First-principles data

TiBiO₃ (Pm3̄m) was studied in PBEsol+DMFT, where its electronic heat capacity coefficient equals 3.845 mJ/(mol K²).

Within r²SCAN, Y₂Pd₃CuAl₄ (P4̄m2) is found to have a distance to the convex hull of 51 meV/atom, a cohesive energy of 4.66 eV per atom, a N(E_F) of 0.61 per eV per atom, a band value of the electronic specific heat coefficient of 14.4 mJ/(mol K²) and a mass per unit volume of 6.11 g/cc.

Within PBEsol+DMFT, Sc2NiSb (Amm2) is found to have an electronic heat capacity coefficient of 5.532 mJ/(mol K²).

Ti₂WCr₃ (P4/mmm) was studied in PBEsol+DMFT, where its electronic heat capacity coefficient equals 36.570 mJ/(mol K²).

Within r²SCAN, Mg2Pd2Si3 (C2/m) is found to have a distance to the convex hull of 108 meV/atom, a cohesive energy of 4.04 eV per atom, a N(E_F) of 0.28 per eV per atom, a band value of the electronic specific heat coefficient of 4.62 mJ/(mol K²) and a mass per unit volume of 5.17 g/cc.

Within r²SCAN, InAl₂P₃ (Cc) is found to have a vib. entropy (50 K) of 12.0 J/(mol K), a vib. entropy (100 K) of 39.6 J/(mol K), a vib. entropy (200 K) of 97.2 J/(mol K), a vib. entropy (298 K) of 144.0 J/(mol K), a vib. entropy (600 K) of 239.4 J/(mol K) and a vib. entropy (1000 K) of 313.8 J/(mol K).

o-MAX TiMo₂AlC₂ was studied in r²SCAN, where its distance to the convex hull equals 5 meV/atom, its cohesive energy equals 6.31 eV per atom, its N(E_F) equals 0.48 per eV per atom, its band value of the electronic specific heat coefficient equals 6.78 mJ/(mol K²) and its mass per unit volume equals 6.67 g/cc.

Nb2CoIrNi8 (P-4m2) was studied in PBEsol+DMFT, where its electronic heat capacity coefficient equals 133.8 mJ/(mol K²).

Within r²SCAN, Sc₂Fe (I4/mmm) is found to have a distance to the convex hull of 110 meV/atom, a cohesive energy of 4.21 eV per atom, a N(E_F) of 0.28 per eV per atom, a band value of the electronic specific heat coefficient of 2.01 mJ/(mol K²) and a mass per unit volume of 4.34 g/cc.

Within r²SCAN, AlSnS2 (I4/mcm) is found to have a distance to the convex hull of 122 meV/atom, a cohesive energy of 3.98 eV per atom, a N(E_F) of 0.28 per eV per atom, a band value of the electronic specific heat coefficient of 2.64 mJ/(mol K²), a mass per unit volume of 3.65 g/cc and an energy of formation including the spin-orbit interaction of -0.792 eV per atom.

Within r²SCAN, Sr₅Zn₆ (Cmmm) is found to have a distance to the convex hull of 6 meV/atom, a cohesive energy of 1.83 eV per atom, a N(E_F) of 0.84 per eV per atom, a band value of the electronic specific heat coefficient of 21.8 mJ/(mol K²) and a mass per unit volume of 4.22 g/cc.

Within r²SCAN, Y16Mg3Pd4Al (R3m) is found to have a distance to the convex hull of 0.0 meV/atom, a cohesive energy of 4.20 eV per atom, a N(E_F) of 0.92 per eV per atom, a band value of the electronic specific heat coefficient of 52.3 mJ/(mol K²) and a mass per unit volume of 4.90 g/cc.

Sc₃S₂ (R3̄m) was studied in r²SCAN, where its C_v(50 K) equals 19.5 J/(mol K), its C_v(100 K) equals 60.0 J/(mol K), its C_v(200 K) equals 99.5 J/(mol K), its C_v(298 K) equals 112.0 J/(mol K), its C_v(600 K) equals 121.5 J/(mol K) and its C_v(1000 K) equals 123.5 J/(mol K).

39.9B₂O₃–60.1SiO₂ glass (mol%) was studied in r2SCAN+rVV10 (remark: a learned potential made the glass), where its vibrational entropy at 300 K equals 1.66 k_B per atom and its zero-point energy equals 119 meV/atom.

ScMoV4 (F-43m) was studied in PBEsol+DMFT, where its electronic heat capacity coefficient equals 47.352 mJ/(mol K²).

Ca3La2Ir3O14 (C2/m) was studied in r²SCAN, where its distance to the convex hull equals 0.0 meV/atom, its cohesive energy equals 5.64 eV per atom, its N(E_F) equals 0.07 per eV per atom, its band value of the electronic specific heat coefficient equals 4.0 mJ/(mol K²), its mass per unit volume equals 6.85 g/cc and its energy of formation including the spin-orbit interaction equals -2.234 eV per atom.

fluorite-type AuGa₂ was studied in r²SCAN, where its distance to the convex hull equals 0.0 meV/atom, its cohesive energy equals 3.26 eV per atom, its N(E_F) equals 0.28 per eV per atom, its band value of the electronic specific heat coefficient equals 1.98 mJ/(mol K²), its mass per unit volume equals 9.85 g/cc and its energy of formation including the spin-orbit interaction equals -0.253 eV per atom. Experiment gives it a Sommerfeld coefficient of 2.7 mJ/(mol K²) (CaF2 type, low-temperature calorimetry).

Within r²SCAN, Y₂Pd₃Pt₃ (Pmmm) is found to have a distance to the convex hull of 1 meV/atom, a cohesive energy of 5.68 eV per atom, a N(E_F) of 0.56 per eV per atom, a band value of the electronic specific heat coefficient of 10.56 mJ/(mol K²), a mass per unit volume of 13.07 g/cc and an energy of formation including the spin-orbit interaction of -0.951 eV per atom.

Within PBEsol, RuB (Immm) is found to have a lowest optical phonon frequency at Γ (imaginary shown as negative) of 205.3 cm-1, an average linear CTE at 300 K of 5.244 ppm/K, a mean Gruneisen parameter ⟨γ⟩ (300 K) of 1.596, a C_p at 300 K of 37.30 J/(mol K) and an entropy at 298.15 K of 33.54 J/(mol K).

Within PET-OMAD-S (machine-learned potential), WC-type NbN (P6̄m2) (at 2.5 GPa) is found to have an entropy at 298.15 K of 30.38 J/(mol K). When NbN (phase not stated) at ambient pressure is measured, the standard entropy is 34.5 J/(mol K) (298 K).

Within r2SCAN+rVV10, CH₅S (Cc) is found to have a distance to the convex hull of 53 meV/atom, a cohesive energy of 3.38 eV per atom, a N(E_F) of 0.03 per eV per atom, a band value of the electronic specific heat coefficient of 0.56 mJ/(mol K²) and a mass per unit volume of 1.05 g/cc.

Within PBEsol+DMFT, NbRuFe₄ (F4̄3m) is found to have an electronic heat capacity coefficient of 120.72 mJ/(mol K²).

Ni₅SnB (P4/mmm) was studied in r²SCAN, where its distance to the convex hull equals 97 meV/atom, its cohesive energy equals 4.81 eV per atom, its N(E_F) equals 0.66 per eV per atom, its band value of the electronic specific heat coefficient equals 10.92 mJ/(mol K²), its mass per unit volume equals 8.99 g/cc and its energy of formation including the spin-orbit interaction equals -0.134 eV per atom.

Within PBEsol+DMFT, Co₄PtGe₄ (I4/mmm) is found to have an electronic heat capacity coefficient of 32.778 mJ/(mol K²).

Within r²SCAN, La₃Ir₂Sn₄ (C2/m) is found to have a distance to the convex hull of 62 meV/atom, a cohesive energy of 5.13 eV per atom, a N(E_F) of 0.52 per eV per atom, a band value of the electronic specific heat coefficient of 11.07 mJ/(mol K²), a mass per unit volume of 8.98 g/cc and an energy of formation including the spin-orbit interaction of -0.782 eV per atom.

Within PBEsol+DMFT, Ca2Fe2N3 (C2/m) is found to have an electronic heat capacity coefficient of 20.328 mJ/(mol K²).

MoZn3 (Pm-3m) was studied in PBEsol+DMFT, where its electronic heat capacity coefficient equals 2.788 mJ/(mol K²).

Within r2SCAN+rVV10, harmonic, Mg₆Be₂₄Se₂₅S₅ (Pm) is found to have a highest r2SCAN phonon frequency of 628 cm-1, a r²SCAN-calculated S_vib at 298 K of 1344 J/(mol K), a largest-magnitude imaginary frequency in the r2SCAN phonon spectrum (shown as negative, 0 if none) of 0 cm-1, a Mg phonon band center from r2SCAN of 233 cm-1 and a force constant averaged over Mg atoms (DFT, r2SCAN with dispersion) of 86 N/m.

V₃SiC₂ (P6₃/mmc) was studied in r²SCAN, where its distance to the convex hull equals 63 meV/atom, its cohesive energy equals 6.22 eV per atom, its N(E_F) equals 0.64 per eV per atom, its band value of the electronic specific heat coefficient equals 9.06 mJ/(mol K²) and its mass per unit volume equals 5.43 g/cc.

Within r2SCAN+rVV10, MgCdTe₂ (P3m1) is found to have a C_v(50 K) of 45.6 J/(mol K), a C_v(100 K) of 73.2 J/(mol K), a C_v(200 K) of 90.8 J/(mol K), a C_v(298 K) of 95.6 J/(mol K), a C_v(600 K) of 98.8 J/(mol K) and a C_v(1000 K) of 99.2 J/(mol K).

Within PBEsol+DMFT, Ti₂AlC (R3̄m) is found to have an electronic heat capacity coefficient of 3.444 mJ/(mol K²). In the lab, Ti2AlC (MAX phase, P63/mmc) shows a Sommerfeld coefficient of 4.6 mJ/(mol K²) (low-temperature heat capacity).

Mo₂TeSe₃ (Pm) was studied in r2SCAN+rVV10, where its distance to the convex hull equals 73 meV/atom, its cohesive energy equals 4.34 eV per atom, its N(E_F) equals 0.12 per eV per atom, its band value of the electronic specific heat coefficient equals 1.74 mJ/(mol K²), its mass per unit volume equals 6.82 g/cc and its energy of formation including the spin-orbit interaction equals -0.568 eV per atom.